NaSrSb (F-43m, cubic) by RPA@r²SCAN → heat of formation -0.95 eV atom⁻¹
Na3Pu2TiS6 (C2/m) by r²SCAN shifted to the HSE06 gap → index of refraction for b-polarized light (589 nm) 2.50, index of refraction at 589 nm almost perpendicular to the ab-plane 2.27, refractive index at 589 nm for light polarized at 5° to a 4.07
FeNi<sub>2</sub>Rh<sub>9</sub> (P4/mmm, tetragonal) by r2SCAN → net magnetization 0.78 μ_B/atom
CdSnAsP (I212121), holes by r²SCAN with spin–orbit coupling (remark: The undoped crystal's own electrons and holes change the coefficient by 10 μV/K or more up to 10¹⁸ per cm³ at 600 K and up to 10¹⁹ at 900 K, and the second set's often at heavier doping and lower temperature too. Those values, of which some even have their sign reversed, hang on the gap, and on giving electrons and holes the same relaxation time. r2SCAN usually makes a gap too narrow. HSE06 gives these bands a gap of 0.75 eV) → thermopower at 600 K for a doping level of 1e+18 cm⁻³ 437 uV/K, thermopower at 600 K for a doping level of 1e+19 cm⁻³ 380 uV/K, thermopower at 600 K for a doping level of 1e+20 cm⁻³ 208 uV/K, thermopower at 600 K for a doping level of 1e+21 cm⁻³ 86 uV/K